DFT results

- CaLaPd4In2 intermetallic (P-6m2): r²SCAN Ca 3d PDOS at E_F (states/eV/Ca atom) 0.30, La 5d PDOS at E_F (states/eV/La atom) 0.81, La 4f PDOS at E_F (states/eV/La atom) 0.068, Pd 4d PDOS at E_F (states/eV/Pd atom) 0.18, In 5s PDOS at E_F (states/eV/In atom) 0.056, In 5p PDOS at E_F (states/eV/In atom) 0.69
- MnFeAl2 intermetallic (Pmmm): r²SCAN Mn 3d PDOS at E_F (states/eV/Mn atom) 0.67, Fe 3d PDOS at E_F (states/eV/Fe atom) 0.53, Al 3p PDOS at E_F (states/eV/Al atom) 0.13
- Ru5PdGa6 intermetallic (Immm): r²SCAN Ru 4d PDOS at E_F (states/eV/Ru atom) 0.86, Pd 4d PDOS at E_F (states/eV/Pd atom) 0.17, Ga 4s PDOS at E_F (states/eV/Ga atom) 0.009, Ga 4p PDOS at E_F (states/eV/Ga atom) 0.11
- Th2C3 (I-43d): r²SCAN Th 6d PDOS at E_F (states/eV/Th atom) 0.30, Th 5f PDOS at E_F (states/eV/Th atom) 0.24, C 2p PDOS at E_F (states/eV/C atom) 0.22
- ThVB4 (Cmmm): r²SCAN Th 6d PDOS at E_F (states/eV/Th atom) 0.12, Th 5f PDOS at E_F (states/eV/Th atom) 0.066, V 3d PDOS at E_F (states/eV/V atom) 0.24, B 2p PDOS at E_F (states/eV/B atom) 0.022
- Mn5Ge3B (P6_3/mcm): r²SCAN Mn 3d PDOS at E_F (states/eV/Mn atom) 0.46, Ge 4s PDOS at E_F (states/eV/Ge atom) 0.017, Ge 4p PDOS at E_F (states/eV/Ge atom) 0.11, B 2p PDOS at E_F (states/eV/B atom) 0.18
- AgAu6 intermetallic (R-3): r²SCAN Ag 4d PDOS at E_F (states/eV/Ag atom) 0.044, Au 5d PDOS at E_F (states/eV/Au atom) 0.081
- Ca8Au2N3 (calcium gold nitride) (C2/m): r²SCAN Ca 3d PDOS at E_F (states/eV/Ca atom) 0.21, Au 5d PDOS at E_F (states/eV/Au atom) 0.018, N 2p PDOS at E_F (states/eV/N atom) 0.081
- La2YMgCo intermetallic (P4/mmm): r²SCAN La 5d PDOS at E_F (states/eV/La atom) 1.55, La 4f PDOS at E_F (states/eV/La atom) 0.20, Y 4d PDOS at E_F (states/eV/Y atom) 1.67, Co 3d PDOS at E_F (states/eV/Co atom) 0.36
- PdCu5Au2 (I4/mmm): r²SCAN Pd 4d PDOS at E_F (states/eV/Pd atom) 0.20, Cu 3d PDOS at E_F (states/eV/Cu atom) 0.10, Au 5d PDOS at E_F (states/eV/Au atom) 0.077
- TiCr5 (Cmmm): r²SCAN Ti 3d PDOS at E_F (states/eV/Ti atom) 1.09, Cr 3d PDOS at E_F (states/eV/Cr atom) 0.27
- Sc8MnZn2 (C2/m): r²SCAN Sc 3d PDOS at E_F (states/eV/Sc atom) 0.67, Mn 3d PDOS at E_F (states/eV/Mn atom) 0.53, Zn 3d PDOS at E_F (states/eV/Zn atom) 0.016
- Tb3Ir2Ge3 (terbium iridium germanide) (Cmcm): r²SCAN Tb 5d PDOS at E_F (states/eV/Tb atom) 0.39, Ir 5d PDOS at E_F (states/eV/Ir atom) 0.43, Ge 4s PDOS at E_F (states/eV/Ge atom) 0.016, Ge 4p PDOS at E_F (states/eV/Ge atom) 0.28
- half-Heusler MgNiSb (F-43m): r²SCAN Ni 3d PDOS at E_F (states/eV/Ni atom) 0.59, Sb 5s PDOS at E_F (states/eV/Sb atom) 0.026, Sb 5p PDOS at E_F (states/eV/Sb atom) 0.60
- Fe3Pt (Fm-3m): r²SCAN Fe 3d PDOS at E_F (states/eV/Fe atom) 0.52, Pt 5d PDOS at E_F (states/eV/Pt atom) 0.31
- Ti8Cu3Ag intermetallic (P4/mmm): r²SCAN Ti 3d PDOS at E_F (states/eV/Ti atom) 0.46, Cu 3d PDOS at E_F (states/eV/Cu atom) 0.064, Ag 4d PDOS at E_F (states/eV/Ag atom) 0.041
- CaGeSi (R-3m): r²SCAN Ca 3d PDOS at E_F (states/eV/Ca atom) 0.16, Ge 4s PDOS at E_F (states/eV/Ge atom) 0.003, Ge 4p PDOS at E_F (states/eV/Ge atom) 0.045, Si 3p PDOS at E_F (states/eV/Si atom) 0.14
- Sc6CuZn5 intermetallic (Cmmm): r²SCAN Sc 3d PDOS at E_F (states/eV/Sc atom) 1.10, Cu 3d PDOS at E_F (states/eV/Cu atom) 0.16, Zn 3d PDOS at E_F (states/eV/Zn atom) 0.018
- Y6RhPd2 intermetallic (Immm): r²SCAN Y 4d PDOS at E_F (states/eV/Y atom) 0.80, Rh 4d PDOS at E_F (states/eV/Rh atom) 0.27, Pd 4d PDOS at E_F (states/eV/Pd atom) 0.16
- Tm5In3 intermetallic (P6_3/mcm): r²SCAN Tm 5d PDOS at E_F (states/eV/Tm atom) 1.18, In 5s PDOS at E_F (states/eV/In atom) 0.022, In 5p PDOS at E_F (states/eV/In atom) 0.81
- CaAg3Rh4O12 (calcium silver rhodium oxide) (Im-3): r²SCAN Ag 4d PDOS at E_F (states/eV/Ag atom) 0.080, Ca 3d PDOS at E_F (states/eV/Ca atom) 0.003, Rh 4d PDOS at E_F (states/eV/Rh atom) 0.75, O 2p PDOS at E_F (states/eV/O atom) 0.19
- CaMg3In2 intermetallic (C2/m): r²SCAN Ca 3d PDOS at E_F (states/eV/Ca atom) 0.39, In 5s PDOS at E_F (states/eV/In atom) 0.046, In 5p PDOS at E_F (states/eV/In atom) 0.64
- Li3Tl intermetallic (Fm-3m): r²SCAN Tl 6s PDOS at E_F (states/eV/Tl atom) 0.037, Tl 6p PDOS at E_F (states/eV/Tl atom) 1.16
- Hf2Zr6Fe intermetallic (P-62m): r²SCAN Hf 5d PDOS at E_F (states/eV/Hf atom) 1.10, Zr 4d PDOS at E_F (states/eV/Zr atom) 1.07, Fe 3d PDOS at E_F (states/eV/Fe atom) 0.65
- BiNiTe (bismuth nickel telluride) (P3m1): r²SCAN+rVV10 Bi 6s PDOS at E_F (states/eV/Bi atom) 0.020, Bi 6p PDOS at E_F (states/eV/Bi atom) 0.34, Ni 3d PDOS at E_F (states/eV/Ni atom) 0.28, Te 5s PDOS at E_F (states/eV/Te atom) 0.018, Te 5p PDOS at E_F (states/eV/Te atom) 0.43
- ScMgIr2 (P4/mmm): r²SCAN Sc 3d PDOS at E_F (states/eV/Sc atom) 0.25, Ir 5d PDOS at E_F (states/eV/Ir atom) 0.29
- Mo6FeNi3N2 (P21): r²SCAN Mo 4d PDOS at E_F (states/eV/Mo atom) 0.57, Fe 3d PDOS at E_F (states/eV/Fe atom) 0.90, Ni 3d PDOS at E_F (states/eV/Ni atom) 0.67, N 2p PDOS at E_F (states/eV/N atom) 0.11
- CaLa2Mg5 intermetallic (I4/mmm): r²SCAN Ca 3d PDOS at E_F (states/eV/Ca atom) 0.68, La 5d PDOS at E_F (states/eV/La atom) 1.49, La 4f PDOS at E_F (states/eV/La atom) 0.12
- La2ZnO2 (lanthanum zinc oxide) (I4/mmm): r²SCAN La 5d PDOS at E_F (states/eV/La atom) 0.61, La 4f PDOS at E_F (states/eV/La atom) 0.14, Zn 3d PDOS at E_F (states/eV/Zn atom) 0.003, O 2p PDOS at E_F (states/eV/O atom) 0.085
- Ti6InSb2 (P-62m): r²SCAN Ti 3d PDOS at E_F (states/eV/Ti atom) 0.67, In 5s PDOS at E_F (states/eV/In atom) 0.008, In 5p PDOS at E_F (states/eV/In atom) 0.032, Sb 5s PDOS at E_F (states/eV/Sb atom) 0.002, Sb 5p PDOS at E_F (states/eV/Sb atom) 0.046
- YRuZn intermetallic (Imma): r²SCAN Y 4d PDOS at E_F (states/eV/Y atom) 0.69, Ru 4d PDOS at E_F (states/eV/Ru atom) 0.69, Zn 3d PDOS at E_F (states/eV/Zn atom) 0.018
- Ta5Mo4Pd intermetallic (P4/mmm): r²SCAN Ta 5d PDOS at E_F (states/eV/Ta atom) 0.55, Mo 4d PDOS at E_F (states/eV/Mo atom) 0.55, Pd 4d PDOS at E_F (states/eV/Pd atom) 0.39